Simulation summary

rhombohedral InScO3 (R-3, No. 148) by r2SCAN meta-GGA → highest polar longitudinal frequency 672 cm-1
orthorhombic HfCuTlSe3 (Cmcm, No. 63) by r2SCAN meta-GGA → highest polar longitudinal frequency 220 cm-1
monoclinic Ta2Ca3O8 (C2/c, No. 15) by r2SCAN meta-GGA → highest polar longitudinal frequency 789 cm-1
hexagonal SnRb2Si3O9 (P63/m, No. 176) by r2SCAN meta-GGA → highest polar longitudinal frequency 1139 cm-1